Simulation summary

| Crystal | Space group | Case | Method | Remark | Result |
|---|---|---|---|---|---|
| interface between Mo(110) and BaWO4(001) | - | - | r2SCAN+rVV10 | this method failed a lab check: a work of adhesion's change between two substrates | W_sep 1.32 J m⁻²; work of adhesion (capped at twice the metal surface energy) 1.32 J m⁻²; equilibrium wetting angle θeq 128 degrees |
| orthorhombic AlY2 | Pnma | (001) surface plane, top layer Y, then Al | DFT-r2SCAN | - | mean of the two principal surface stresses (tension positive) 0.6 N/m |
| Si0.21875Ge0.78125/Si0.34375Ge0.65625 on Si0.34375Ge0.65625(001) | - | - | HSE06+SOC | - | conduction band discontinuity ΔEc (positive if higher in the second layer) -0.094 eV; valence band discontinuity ΔEv (positive if higher in the first layer) 0.126 eV; calculated band gap Eg of the first layer 0.905 eV; calculated band gap Eg of the second layer 0.937 eV |
| monoclinic Cm(NO3)(OH)2 | P21 | - | r2SCAN+rVV10 | - | ⟨q_Bader⟩(Cm) 2.22 e; avg. Bader charge (N) 0.91 e; avg. Bader charge (H) 0.60 e; avg. Bader charge (O) -0.87 e |
| hexagonal CSV2 | P63/mmc | - | DFT-r2SCAN | - | net spin moment 0.00 μB per atom |
| orthorhombic AgGaS3Zn | C222 | temperature: 300, bands: hse06, carriers: holes, doping: 19 | phonons at Γ and the response to a field (r2SCAN) | - | low-frequency dielectric constant used as input to AMSET 9.1; effective polar phonon energy 39 meV |
| monoclinic In2N5Sc3 | C2/m | - | DFT-PBEsol | - | Hill shear modulus 120.8 GPa; polycrystalline Young's modulus (Hill) 301.4 GPa; polycrystalline Poisson's ratio ν (Hill average) 0.247; aggregate compressional wave velocity VP 7.640 km s⁻¹; speed of sound (shear waves, polycrystal) 4.429 km s⁻¹ |
| a-In–Ge–Se (12 at.% In, 23 at.% Ge and 65 at.% Se) | - | - | r2SCAN+rVV10 | a learned potential made the glass | constant-volume specific heat (harmonic approximation, 500 K) 0.299 J/g·K; constant-volume specific heat (harmonic approximation, 600 K) 0.301 J/g·K |